When monoclinic Sc4SbTe4 in C2/m is calculated with r²SCAN+rVV10, the cell volume per atom is 27.5 A^3/atom.
When non-crystalline Sn–In–O (18.8 at.% Sn, 17.4 at.% In and 63.8 at.% O) is calculated with r²SCAN+rVV10 (remark: a learned potential made the glass), the harmonic specific heat at 100 K is 0.159 J/g·K, the harmonic specific heat at 150 K is 0.233 J/g·K, the harmonic specific heat at 200 K is 0.292 J/g·K, the harmonic specific heat at 250 K is 0.335 J/g·K, the harmonic specific heat at 300 K is 0.366 J/g·K and the harmonic specific heat at 400 K is 0.405 J/g·K.
As measured, Ni2P2O7 (C2/m) has a density of 4.1698 g/cm³ (β, single crystal, 853 K, X-ray density, high-temperature Weissenberg X-ray). We ran r²SCAN+U on Ni2P2O7 in C2/m and found that its formation energy relative to the convex hull is 10 meV/atom and its density is 4.18 g/cm^3.
When monoclinic La5AsS5 in C2/m is calculated with r²SCAN+rVV10, the Drude plasma energy ħΩ_p is 3.25 eV, the root mean square (RMS) electron velocity on the Fermi surface is 5.94 ×10⁵ m/s, the ρλ is 28.5 ×10⁻¹⁶ Ω m², the lowest free-carrier plasma energy is 2.68 eV, the maximum plasma frequency is 3.67 eV and the ρλ product along the best axis is 23.1 ×10⁻¹⁶ Ω m².
We ran DFT (r2SCAN) on orthorhombic SrLaRh2O6 in Pmn2_1 and found that its principal EFG component Vzz at the Sr site is -4.72 ×10²¹ V/m², its EFG asymmetry (Sr) is 0.67, its absolute value of the nuclear quadrupole coupling constant of strontium is 34.8 MHz, its highest Sr NQR frequency is 5.59 MHz, its principal EFG component Vzz at the La site is -10.8 ×10²¹ V/m² and its EFG asymmetry (La) is 0.57.
We ran DFT (r2SCAN) on rhombohedral Ba2RuIrO6 in R-3m (remark: has imaginary modes) and found that its most imaginary phonon frequency is -62 1/cm.
When H_{i} in orthorhombic Cs3CaSn2Br9 in Ima2 is calculated with r²SCAN+rVV10, against HSE06's band edges, the donor transition level below the conduction band minimum is 1.58 eV, the acceptor level above the VBM is 0.16 eV and the deepest defect level measured from the nearest band edge is 0.16 eV.
We ran DFT (LDA) on orthorhombic CuCOBr in Pmn2_1 and found that its lowest ω_opt(Γ) (< 0 if imaginary) is 64.35 1/cm.